Computed values

Crystal & Symmetry & System & Functional & Mean lateral strain ε_lat [%] \\
\hline
ZrIr6Al & P4/mmm, #123 & uniaxial strain ∥ [001]: -1% & DFT-r2SCAN & 0.383 \\